Computed values

FrRuS2 (Immm) by r²SCAN+rVV10 → magnetic moment per formula unit 0.00 μB
Nb3Sb2 (I4/mmm) by DFT (r2SCAN) → total spin moment 0.00 μB per formula unit
CaRu3Ge2 (P6/mmm) by DFT (r2SCAN) → magnetic moment 0.00 μB/formula unit
La<sub>3</sub>ScAs<sub>4</sub> (R-3m) by r²SCAN+rVV10 → net moment 0.00 μB per formula unit
CaZrNi<sub>2</sub>Bi<sub>2</sub> (I-42d) by r²SCAN+rVV10 → total spin moment 0.00 μB/formula unit
ScRu<sub>4</sub>Ge<sub>2</sub> (P4<sub>2</sub>/mnm) by DFT (PBEsol) → net moment 0.00 μB/formula unit
MnFePt<sub>2</sub> (P4/mmm) by DFT (PBE) (remark: not the ground state) → magnetic moment 7.58 μB/formula unit
GdHgGa (P63/mmc) by DFT (PBEsol) (remark: another spin order may be lower) → magnetic moment per formula unit 7.39 μB